Computed values

DFT (r2SCAN) gives ScCd15 in P4/mmm a unit cell volume of 345.4 Å³ and a number of atoms in the cell of 16.

mBEEF gives Ca<sub>6</sub>HfSe<sub>2</sub>S<sub>6</sub> in Fm-3m a cell volume V of 1540 Å³ and a number of formula units Z of 4.

DFT (PBE) gives zincite (zinc(II) oxide) a unit cell volume of 49.64 Å³ and a number of atoms in the cell of 4.

DFT (LDA) gives Zn<sub>2</sub>STe in P3m1 a unit cell volume of 92.90 Å³, a number of formula units Z of 1 and a volume per atom of 23.22 Å³.

DFT (r2SCAN) gives Ti<sub>3</sub>AlO in Cmcm a cell volume (Z = 8) of 552.0 Å³.

hybrid DFT (HSE06) gives SrCa2LaRh in P4/mmm a unit cell volume of 187.3 Å³ and a number of formula units Z of 1.

MACE-MPA-0 (machine-learned potential) predicts that Al<sub>6</sub>AsSb<sub>5</sub> in Cm has a unit-cell volume (Z = 2) of 688.8 Å³.

DFT (PBE) gives GeSi<sub>5</sub> in Pmma a volume of the conventional unit cell of 250.9 Å³ and a number of atoms in the cell of 12.

PET-OMat-S (machine-learned potential) gives Ni6InGaN in P42/mmc a unit cell volume of 208.0 Å³, a number of atoms in the cell of 18 and a volume per atom of 11.56 Å³.

DFT (r2SCAN) gives WRu in P-1 a volume of the conventional unit cell (Z = 2) of 58.87 Å³.

DFT (r2SCAN) predicts that Ti4Ru7Ge6 in Im-3m has a volume of the unit cell (34 atoms) of 503.9 Å³.

DFT (LDA) gives Tl<sub>2</sub>FBr in P4/mmm a volume of the conventional unit cell of 111.3 Å³ and a number of atoms in the cell of 4.

DFT (PBEsol) gives Y<sub>3</sub>Ru<sub>2</sub>Cd in P4/mmm a unit cell volume (Z = 1) of 126.2 Å³.

DFT (LDA) predicts that PtInAl in F-43m has a unit cell volume of 230.6 Å³ and a number of formula units Z of 4.

optB88-vdW predicts that MgBi<sub>2</sub>ZrO<sub>6</sub> in R-3 has a cell volume (hexagonal axes, Z = 3) of 411.8 Å³.

MACE-MPA-0 (machine-learned potential) predicts that ScZrP in P4/nmm has a unit-cell volume of 111.7 Å³ and a number of formula units Z of 2.